First-principles data

| Crystal | Space group | Theory | Result |
|---|---|---|---|
| Pt₅InAs | P4/mmm, #123 | TM | conventional cell volume (Z = 1) 113.1 Å³ |
| vanadium(IV) oxide(R) | - | r²SCAN | unit-cell volume 58.32 Å³; number of formula units Z 2; volume per atom 9.720 Å³ |
| Cd4SeTe3 | Amm2 | Stillinger-Weber (force field) | unit cell volume (16 atoms) 517.3 Å³ |
| KLaGeSe₄ | P2₁, #4 | r2SCAN+rVV10 | unit-cell volume (Z = 2) 412.0 Å³; volume per atom 29.43 Å³ |
| ordered Hf₀.₂₅Zr₀.₂₅Ti₀.₅N | Pmmm, #47 | LDA | volume of the conventional unit cell (8 atoms) 83.26 Å³ |
| GeHfO₄ | C222₁, #20 | PBEsol | cell volume V 605.6 Å³; number of formula units Z 4 |
| CaGeTe₂ | P4/mmm, #123 | HSE06 | unit cell volume (Z = 1) 118.9 Å³ |
| cubic aluminium antimonide | - | LDA | unit cell volume (Z = 4) 227.0 Å³; volume per atom 28.38 Å³ |
| rhombohedral Bi | R-3m | MACE-MPA-0 (machine-learned potential) | volume of the conventional unit cell (hexagonal axes) 221.8 Å³; number of atoms in the cell 6; volume per atom 36.97 Å³ |
| Sr3N2 | P-3m1 | r²SCAN | cell volume V (Z = 1) 125.5 Å³ |
| SbNbP₂Br₂ | P6̄m2, #187 | LDA | unit cell volume 125.1 Å³; number of formula units Z 1; volume per atom 20.86 Å³ |
| PdCu | Pmmn, #59 | PBEsol | unit-cell volume 52.29 Å³; number of formula units Z 2; volume per atom 13.07 Å³ |
| Zr₄GeSSe₉ | Cm, #8 | r2SCAN+D3(BJ) | cell volume (30 atoms) 746.4 Å³; volume per atom 24.88 Å³ |
| Hg₄ZnSeTe₄ | I4̄m2, #119 | PBEsol | unit cell volume 641.4 Å³; number of formula units Z 2 |
| Cd₄MgTe₅ | I4̄m2, #119 | PBEsol | unit cell volume 680.0 Å³; number of formula units Z 2 |
| Lu₃ScS₃O₄ | Amm2, #38 | PBEsol | volume of the unit cell 331.6 Å³; number of formula units Z 2; volume per atom 15.07 Å³ |